Formula, Space group, Case, Theory, Remark, Result
TiAl2, P21/m, -, PBEsol+DMFT, -, coefficient of the T-linear term in the electronic heat capacity 6.279 mJ/(mol K²)
Sr2CaPd9, R-3m, -, r²SCAN, -, distance to the convex hull 28 meV/atom; crystal binding energy relative to isolated atoms 4.08 eV per atom; DOS at EF 0.81 per eV per atom; band-structure Sommerfeld coefficient γ_band 22.8 mJ/(mol K²); mass density 8.54 g/cm3
BaIr2O6, P-31m, -, r²SCAN, -, phonon entropy Sph(50 K) 27.0 J/(mol K); phonon entropy Sph(100 K) 66.6 J/(mol K); phonon entropy Sph(200 K) 141.3 J/(mol K); phonon entropy Sph(298 K) 203.4 J/(mol K); phonon entropy Sph(600 K) 338.4 J/(mol K); phonon entropy Sph(1000 K) 447.3 J/(mol K)
Mn2CoSb, Imm2, -, r²SCAN, -, phonon entropy Sph(50 K) 16.4 J/(mol K); phonon entropy Sph(100 K) 52.0 J/(mol K); phonon entropy Sph(200 K) 108.0 J/(mol K); phonon entropy Sph(298 K) 145.2 J/(mol K); phonon entropy Sph(600 K) 213.2 J/(mol K); phonon entropy Sph(1000 K) 263.6 J/(mol K)
amorphous Ni0.55Al0.14B0.11N0.2, -, -, r²SCAN, a learned potential made the glass, electronic density of states at the Fermi energy 0.56 per eV per atom; γ_bare 1.6 ×10⁻⁴ k_B/K per atom
EuCu2Si2, I4/mmm, -, r²SCAN, -, distance to the convex hull 0.0 meV/atom; crystal binding energy relative to isolated atoms 4.36 eV per atom; DOS at EF 0.59 per eV per atom; band-structure Sommerfeld coefficient γ_band 6.95 mJ/(mol K²); mass density 6.78 g/cm3
Pt4Si, I4/m, -, r²SCAN, -, distance to the convex hull 114 meV/atom; crystal binding energy relative to isolated atoms 5.85 eV per atom; DOS at EF 0.47 per eV per atom; band-structure Sommerfeld coefficient γ_band 5.60 mJ/(mol K²); mass density 18.1 g/cm3; ΔEf with SOC -0.334 eV per atom
Y3PTe2, P-3m1, -, r2SCAN+rVV10, -, distance to the convex hull 34 meV/atom; crystal binding energy relative to isolated atoms 5.32 eV per atom; DOS at EF 0.40 per eV per atom; band-structure Sommerfeld coefficient γ_band 5.70 mJ/(mol K²); mass density 5.72 g/cm3; ΔEf with SOC -1.712 eV per atom
Cu2FeInSe4, I-42m, -, r²SCAN, -, phonon entropy Sph(50 K) 45.6 J/(mol K); phonon entropy Sph(100 K) 118.4 J/(mol K); phonon entropy Sph(200 K) 230.4 J/(mol K); phonon entropy Sph(298 K) 304.0 J/(mol K); phonon entropy Sph(600 K) 440.0 J/(mol K); phonon entropy Sph(1000 K) 540.8 J/(mol K)
SrCaAg2As2, P-3m1, -, r²SCAN, -, "constant-volume heat capacity (Cv, 50 K) 68.4 J/(mol K); constant-volume heat capacity (Cv, 100 K) 115.8 J/(mol K); constant-volume heat capacity (Cv, 200 K) 139.2 J/(mol K); constant-volume heat capacity (Cv, 298 K) 144.6 J/(mol K); constant-volume heat capacity (Cv, 600 K) 148.2 J/(mol K); constant-volume heat capacity (Cv, 1000 K) 149.4 J/(mol K)"
VNbAs2P2, Cm, -, PET-OMAD-S (machine-learned potential), -, softest optical mode frequency at q = 0 (negative if unstable) 148.6 cm⁻¹; isotropically averaged linear thermal expansion coefficient (TEC) at 300 K 7.673 10⁻⁶/K; average Grüneisen parameter at 300 K 1.311; Cp(300 K) 134.70 J/(mol K); S at 298.15 K 147.78 J/(mol K)
CrB-type HfAl, Cmcm, -, PET-OMAD-S (machine-learned potential), -, softest optical mode frequency at q = 0 (negative if unstable) 103.8 cm⁻¹; isotropically averaged linear thermal expansion coefficient (TEC) at 300 K 10.73 10⁻⁶/K; average Grüneisen parameter at 300 K 1.763; Cp(300 K) 46.46 J/(mol K); S at 298.15 K 62.20 J/(mol K)
Zn3InN3, R3m, -, "PET-MAD, harmonic, on a structure that the potential relaxed and DFT didn't", -, MLIP ratio of the top to the bottom of the first phonon gap (1 if gapless) 1.03; vibrational zero-point energy calculated with a machine learning force field 54.9 meV/atom; vibrational contribution to the entropy at T = 298 K (ML potential) 174.3 J/(mol K)
HfV2Se6, C2/m, constrained to the HfPt2Se6 lattice, PBEsol+DMFT, -, coefficient of the T-linear term in the electronic heat capacity 79.254 mJ/(mol K²)
NbCo3B2, P6/mmm, -, PBEsol+DMFT, -, coefficient of the T-linear term in the electronic heat capacity 8.964 mJ/(mol K²)
Ni5ZnSe, P4/mmm, -, r²SCAN, -, distance to the convex hull 132 meV/atom; crystal binding energy relative to isolated atoms 4.01 eV per atom; DOS at EF 0.30 per eV per atom; band-structure Sommerfeld coefficient γ_band 5.04 mJ/(mol K²); mass density 8.64 g/cm3
BaYBr4, C2/c, -, r2SCAN+rVV10, -, distance to the convex hull 54 meV/atom; crystal binding energy relative to isolated atoms 4.28 eV per atom; DOS at EF 0.07 per eV per atom; band-structure Sommerfeld coefficient γ_band 0.96 mJ/(mol K²); mass density 4.84 g/cm3
TiCoNiIn, F-43m, -, r²SCAN, -, distance to the convex hull 10 meV/atom; crystal binding energy relative to isolated atoms 4.45 eV per atom; DOS at EF 0.26 per eV per atom; band-structure Sommerfeld coefficient γ_band 2.48 mJ/(mol K²); mass density 8.24 g/cm3
Ni6Zn2N, -, "(111) film, about 12 Å thick (on the ordered crystal's own axes)", PBEsol+DMFT, -, coefficient of the T-linear term in the electronic heat capacity 17.235 mJ/(mol K²)
Ag9In4 with Fe on 7 of 36 Ag sites and Sb on 6 of 16 In sites, -, -, r²SCAN, it fails the test of stability, relative formation volume ΔVf/V_elements -6.34 %; enthalpy of formation from the elements 0.0867 eV/atom; energy relative to competing phases 0.16 eV/atom
Hf2Mo2C3, C2/m, "(001) slab, 5.2 Å slab", PBEsol+DMFT, -, coefficient of the T-linear term in the electronic heat capacity 13.013 mJ/(mol K²)
CrTi2HfN4, Cm, -, PBEsol+DMFT, -, coefficient of the T-linear term in the electronic heat capacity 12.688 mJ/(mol K²)
TaRuRhCu, F-43m, -, r²SCAN, -, distance to the convex hull 78 meV/atom; crystal binding energy relative to isolated atoms 6.21 eV per atom; DOS at EF 1.00 per eV per atom; band-structure Sommerfeld coefficient γ_band 9.48 mJ/(mol K²); mass density 13.12 g/cm3; ΔEf with SOC -0.312 eV per atom
La6SbAs2Se3, C2/m, -, r2SCAN+rVV10, -, distance to the convex hull 13 meV/atom; crystal binding energy relative to isolated atoms 5.56 eV per atom; DOS at EF 0.40 per eV per atom; band-structure Sommerfeld coefficient γ_band 11.3 mJ/(mol K²); mass density 6.26 g/cm3; ΔEf with SOC -2.032 eV per atom
PdSn4 alloyed with Au at 1 of 4 Pd positions, -, -, r²SCAN, -, relative formation volume ΔVf/V_elements -2.88 %; enthalpy of formation from the elements -0.207 eV/atom; energy relative to competing phases 0.0068 eV/atom
Y2Zn2In, Cmmm, -, r²SCAN, -, distance to the convex hull 17 meV/atom; crystal binding energy relative to isolated atoms 3.23 eV per atom; DOS at EF 0.71 per eV per atom; band-structure Sommerfeld coefficient γ_band 8.30 mJ/(mol K²); mass density 6.24 g/cm3
GdRuGe, Pnma, -, r²SCAN, -, distance to the convex hull 18 meV/atom; crystal binding energy relative to isolated atoms 5.44 eV per atom; DOS at EF 0.60 per eV per atom; band-structure Sommerfeld coefficient γ_band 4.23 mJ/(mol K²); mass density 9.67 g/cm3
La2Ni2Ge2C, C2/m, -, r²SCAN, -, distance to the convex hull 62 meV/atom; crystal binding energy relative to isolated atoms 5.25 eV per atom; DOS at EF 0.61 per eV per atom; band-structure Sommerfeld coefficient γ_band 10.15 mJ/(mol K²); mass density 7.02 g/cm3
VHf2Se2S4, C2/m, -, PBEsol+DMFT, -, coefficient of the T-linear term in the electronic heat capacity 43.434 mJ/(mol K²)
Sr8RhAg2, C2/m, -, r2SCAN+rVV10, -, distance to the convex hull 68 meV/atom; crystal binding energy relative to isolated atoms 2.63 eV per atom; DOS at EF 0.53 per eV per atom; band-structure Sommerfeld coefficient γ_band 13.9 mJ/(mol K²); mass density 3.56 g/cm3
Sc2Mg3Ag, Pmm2, -, r²SCAN, -, distance to the convex hull 71 meV/atom; crystal binding energy relative to isolated atoms 2.72 eV per atom; DOS at EF 0.83 per eV per atom; band-structure Sommerfeld coefficient γ_band 11.76 mJ/(mol K²); mass density 3.41 g/cm3
Fr2AgBr4, I4/mmm, -, r2SCAN+rVV10, -, distance to the convex hull 28 meV/atom; DOS at EF 0.45 per eV per atom; band-structure Sommerfeld coefficient γ_band 7.42 mJ/(mol K²); mass density 5.55 g/cm3; ΔEf with SOC -1.311 eV per atom